First-principles data

## Y4GeSb2As in P2/m
r2SCAN+rVV10 results
band centre from the Fermi level (filled shells, Sb 5s): -8.66 eV
electrons per atom (filled shells, Sb 5p): 3.8
band centre from the Fermi level (filled shells, Sb 5p): -1.74 eV
electrons per atom (filled shells, As 4s): 1.5
band centre from the Fermi level (filled shells, As 4s): -10.20 eV
electrons per atom (filled shells, As 4p): 4.0

## CrGeTe4 in Imma
r2SCAN+rVV10 results
band centre from the Fermi level (filled shells, Te 5s): -10.95 eV
electrons per atom (filled shells, Te 5p): 4.2
band centre from the Fermi level (filled shells, Te 5p): -2.51 eV

## La6Ge2Sb3Te in C2/m
r2SCAN+rVV10 results
band centre from the Fermi level (filled shells, Ge 4p): -0.68 eV
electrons per atom (filled shells, Sb 5s): 1.5
band centre from the Fermi level (filled shells, Sb 5s): -8.34 eV
electrons per atom (filled shells, Sb 5p): 3.8
band centre from the Fermi level (filled shells, Sb 5p): -1.52 eV
electrons per atom (filled shells, Te 5s): 1.6

## Na2Ni2USe4 in P-1
DFT-r2SCAN results
band centre from the Fermi level (filled shells, Se 4p): -3.53 eV

## Co6InAs4 in P-6m2
DFT-r2SCAN results
band centre from the Fermi level (filled shells, As 4s): -12.39 eV
electrons per atom (filled shells, As 4p): 3.7
band centre from the Fermi level (filled shells, As 4p): -5.10 eV

## Y6AsP2S3 in C2/m
DFT-r2SCAN results
band centre from the Fermi level (filled shells, P 3p): -3.42 eV
electrons per atom (filled shells, S 3p): 4.7
band centre from the Fermi level (filled shells, S 3p): -5.22 eV

## AgGe2TeSe2 in Cmc2_1
r2SCAN+rVV10 results
band centre from the Fermi level (filled shells, Te 5s): -11.11 eV
electrons per atom (filled shells, Te 5p): 4.3
band centre from the Fermi level (filled shells, Te 5p): -2.56 eV
electrons per atom (filled shells, Se 4p): 4.4
band centre from the Fermi level (filled shells, Se 4p): -3.05 eV

## Y2Co2B2C in C2/m
DFT-r2SCAN results
band centre from the Fermi level (filled shells, C 2p): -4.21 eV

## YMn2CP in Cmcm
DFT-r2SCAN results
band centre from the Fermi level (filled shells, P 3p): -4.76 eV

## Y4GeAsTe2 in P2/m
r2SCAN+rVV10 results
band centre from the Fermi level (filled shells, Te 5p): -4.01 eV

## Y4InSe3 in Cmmm
r2SCAN+rVV10 results
band centre from the Fermi level (filled shells, Se 4p): -4.91 eV

## Cr2SnTe4 in Fd-3m
r2SCAN+rVV10 results
band centre from the Fermi level (filled shells, Te 5s): -11.84 eV
electrons per atom (filled shells, Te 5p): 4.4
band centre from the Fermi level (filled shells, Te 5p): -3.39 eV

## ZrTiCSb in P-3m1
DFT-r2SCAN results
band centre from the Fermi level (filled shells, Sb 5s): -9.95 eV
electrons per atom (filled shells, Sb 5p): 3.5
band centre from the Fermi level (filled shells, Sb 5p): -3.57 eV

## Th4SiPTe2 in P2/m
r2SCAN+rVV10 results
band centre from the Fermi level (filled shells, P 3p): -3.54 eV
electrons per atom (filled shells, Te 5s): 1.6
band centre from the Fermi level (filled shells, Te 5s): -12.36 eV
electrons per atom (filled shells, Te 5p): 4.3
band centre from the Fermi level (filled shells, Te 5p): -4.10 eV

## AlV2Te4 in Fd-3m
r2SCAN+rVV10 results
band centre from the Fermi level (filled shells, Te 5p): -2.80 eV

## La4AsP2S in Imma
r2SCAN+rVV10 results
band centre from the Fermi level (filled shells, As 4p): -2.28 eV
electrons per atom (filled shells, P 3p): 3.8
band centre from the Fermi level (filled shells, P 3p): -2.40 eV
electrons per atom (filled shells, S 3p): 4.6
band centre from the Fermi level (filled shells, S 3p): -4.15 eV

## InBi in P4/nmm
r2SCAN+rVV10 results
band centre from the Fermi level (filled shells, Bi 6p): -2.43 eV

## La6As5S in C2/m
r2SCAN+rVV10 results
band centre from the Fermi level (filled shells, As 4p): -2.26 eV
electrons per atom (filled shells, S 3p): 4.6
band centre from the Fermi level (filled shells, S 3p): -4.09 eV

## LaIrGeP in P4/nmm
DFT-r2SCAN results
band centre from the Fermi level (filled shells, Ge 4s): -10.04 eV
electrons per atom (filled shells, Ge 4p): 2.7
electrons per atom (filled shells, P 3p): 3.7
band centre from the Fermi level (filled shells, P 3p): -2.57 eV

## MnTa6C3S6 in C2/m
DFT-r2SCAN results
band centre from the Fermi level (filled shells, S 3p): -4.34 eV

## Co2PdTa4S12 in C2/m
r2SCAN+rVV10 results
band centre from the Fermi level (filled shells, S 3p): -3.48 eV